First-principles data

Mn3Sn2 (R-3m) was studied in r2SCAN, where its log moment slope with log volume equals 0.94 and its hydrostatic bulk modulus equals 47.0 GPa. zinc-blende InAs (F-43m) was studied in r2SCAN+rVV10, where its density equals 5.60 g/cm³ and its cohesive energy equals 3.21 eV/atom. Experimentally, InAs (F-43m) has a density of 5.66 g/cm³ (given as specific gravity) and a cohesive energy of 3.1 eV per atom (298 K). Within r2SCAN, PdAg2Au (F-43m) is found to have a unscreened plasma energy of free electrons of 6.75 eV, a plasmonic quality −ε1/ε2 at 633 nm of 0.65, a sunlight absorbed by an opaque piece of 31 %, a daylight through a 10 nm film of 36 % and a mean interband ε2 from 800 to 2500 nm of 17. Within r2SCAN+rVV10, NbNaRb$_{2}$S$_{4}$ (P$\bar{1}$, #2) is found to have a mean Bader charge (Rb) of 0.84 e, a mean Bader charge (Na) of 0.86 e, a mean Bader charge (Nb) of 1.93 e and a mean Bader charge (S) of -1.11 e. Within r2SCAN+rVV10, Ta3SeI4Br3 (P3m1) is found to have a field gradient Vzz (Br) of -14.5 ×10²¹ V/m², a field gradient's asymmetry (Br) of 0.58, a quadrupole coupling size (Br) of 108 MHz and a highest NQR line (Br) of 57.0 MHz. Within PBEsol, C substituting for N (site 5 of 5) in HfZr3NbN5 (Cm) (1 in 15) (remark: doubtful) is found to have a substitution energy of 1.35 eV. Within LDA, InPd$_{4}$Lu (F$\bar{4}$3m, #216) is found to have a formation energy of -0.64 eV per atom. Sr2ThSi2O8 (R-3m) was studied in HSE06, where its theoretical band gap equals 6.37 eV. Within PBEsol, Mn$_{3}$Nb$_{2}$Ti (P4/mmm, #123) (remark: doubtful: the average over energy may be far from the value at the Fermi level itself, and can even change the other way) is found to have a density of states within about 0.2 eV of the Fermi level of 0.760 states/eV per atom. A neutral Te-on-Se antisite (site 3 of 3) in Mg2Cd3Se3Te2 (Cm) (30-atom cell, from the pure elements) was studied in LDA (remark: doubtful: it includes the strain energy of another functional's geometry), where its formation energy equals 0.31 eV. NiRuScGe$_{2}$ (I$\bar{4}$m2, #119) was studied in PBEsol, where its formation energy equals -0.57 eV per atom. Be$_{2}$Br$_{3}$Cl (Cm, #8) was studied in HSE06, where its theoretical least direct gap equals 6.86 eV and its theoretical band gap with spin-orbit coupling equals 6.72 eV. LuAlB2O6 (R-3) (+0.8% biaxial strain in the (0001) plane) was studied in HSE06+BSE (remark: doubtful), where its binding energy of the lowest direct exciton equals 2.413 eV, its energy of the lowest bright exciton equals 5.582 eV, its onset of strong absorption (10 per μm) equals 6.160 eV, its reflectance at 589 nm equals 9.269 % and its refractive index at 589 nm equals 1.875. Within r2SCAN with spin–orbit coupling, p-type transport in HfBi$_{2}$CaO$_{6}$ (R3, #146) (remark: The holes are so heavy that they may hop rather than move in bands, which the calculation assumes) is found to have a Seebeck coefficient at 300 K (doping 1e+18 per cm³) of 784 μV/K, a Seebeck coefficient at 300 K (doping 1e+19 per cm³) of 586 μV/K, a Seebeck coefficient at 300 K (doping 1e+20 per cm³) of 388 μV/K and a Seebeck coefficient at 300 K (doping 1e+21 per cm³) of 191 μV/K. AlBa$_{3}$Sb$_{3}$ (Cmce, #64) was studied in r2SCAN+rVV10 shifted to the HSE06 gap, where its refractive index at long wavelengths equals 3.08, its electronic permittivity equals 9.51, its refractive index at 589 nm equals 3.53, its birefringence at long wavelengths equals 0.142, its birefringence at 589 nm equals 0.033 and its onset of direct absorption at 1 per μm equals 1.20 eV. Dy-site Mg in Dy$_{2}$O$_{3}$ (P$\bar{3}$m1, #164) was studied in r2SCAN with HSE06 band edges (remark: further charges may be stable; 4f levels left out), where its transition level above valence band (0/-1) equals 0.98 eV and its transition level below conduction band (0/-1) equals 4.76 eV. Within PET-OMat-S (machine-learned potential), Bi$_{2}$SnHg (Fm$\bar{3}$m, #225) is found to have a volume of 29.3 Å³ per atom. Within r2SCAN and r2SCAN+rVV10, BaSrMgAsP (Cmc21) is found to have a refractive indices for light polarised (along a) of 2.752, a refractive indices for light polarised (along b) of 2.733 and a refractive indices for light polarised (along c) of 2.731. Ba$_{6}$SrZrB$_{6}$O$_{18}$ (R$\bar{3}$, #148) was studied in r2SCAN, where its highest mode slope equals 3.2 cm-1/GPa, its highest mode Gruneisen parameter equals 0.17, its least Gruneisen parameter of modes from 50 cm-1 equals -0.08 and its bulk modulus equals 68 GPa. Within r2SCAN+rVV10, Sn$_{2}$Rb$_{2}$SbP (P3m1, #156) is found to have an electron density of states mass of 0.32 m_e, an effective density of conduction states at 300 K of 4.5e+18 per cm³, a distance to the next conduction band of 1.30 eV, a hole mass of 0.49 m_e, a hole density of states mass of 1.8 m_e and an effective density of valence states at 300 K of 6e+19 per cm³. Within r2SCAN, TaCrCuS$_{4}$ (Imma, #74) is found to have a mean Bader charge (Cu) of 0.59 e, a mean Bader charge (Cr) of 1.38 e, a mean Bader charge (Ta) of 2.04 e and a mean Bader charge (S) of -1.00 e. Within HSE12s, NbMoZrN$_{3}$ (P3m1, #156) is found to have a volume of 10.6 Å³ per atom. Within r2SCAN, Mn$_{3}$N$_{2}$ (R$\bar{3}$c, #167) is found to have a volume of 10.7 Å³ per atom. Within r2SCAN, Mo$_{2}$PuSi$_{2}$C (P4/mmm, #123) is found to have a states at Fermi level with spin-orbit coupling of 0.36 per eV per atom. C2/c Y2SiO5(20-1) on phosphorene, which rearranged was studied in r2SCAN+rVV10 (remark: an idealized interface; this method failed its lab check), where its inverse interface capacitance with frozen ions equals 2.0 m²/F and its added equivalent oxide thickness with frozen ions equals 0.7 Å. Within r2SCAN+U, Mg30ZnCoO32 (P4/mmm) is found to have a volume of 9.3 Å³ per atom. Within HSE06 with spin–orbit coupling, n-type carriers in cuprite (Cu$_{2}$O) is found to have a Seebeck coefficient at 900 K (doping 1e+18 per cm³) of -620 μV/K, a Seebeck coefficient at 900 K (doping 1e+19 per cm³) of -423 μV/K, a Seebeck coefficient at 900 K (doping 1e+20 per cm³) of -231 μV/K and a Seebeck coefficient at 900 K (doping 1e+21 per cm³) of -92 μV/K. Sc2MgTiO (P4/mmm) was studied in r2SCAN, where its absorption of a small sphere in water (400 to 700 nm) equals 18 μm²/μm³ and its absorption of a small sphere in water (700 to 1350 nm) equals 6.0 μm²/μm³. SrPd2InGe (P4/nmm) was studied in r2SCAN, where its plasma frequency equals 4.92 eV, its rms Fermi velocity equals 6.03 ×10⁵ m/s, its resistivity times mean free path equals 12.9 ×10⁻¹⁶ Ω m², its lowest plasma frequency equals 3.93 eV, its highest plasma frequency equals 5.35 eV and its resistivity times mean free path along best axis equals 10.8 ×10⁻¹⁶ Ω m². Within r2SCAN, a pair of C_N and N_C antisite defects in Ti$_{4}$CN$_{3}$ (Pm$\bar{3}$m, #221) (charge: 0) is found to have an energy to exchange two nearby atoms of -0.01 eV. a-(Ta$_{2}$O$_{5}$)$_{0.724}$(HfO$_{2}$)$_{0.276}$ was studied in r2SCAN+rVV10 (remark: a learned potential made the glass; this method failed its lab check; its conductivities tend to be low), where its Allen-Feldman thermal conductivity at 300 K equals 0.701 W/(m K) and its thermal diffusivity at 300 K equals 0.311 mm²/s. Y$_{3}$Si$_{6}$N$_{11}$ (P4bm, #100) was studied in r2SCAN, where its strongest infrared line equals 901 cm-1, its strongest infrared line's intensity equals 4216 km/mol, its total infrared intensity equals 25720 km/mol and its highest polar longitudinal frequency equals 1214 cm-1.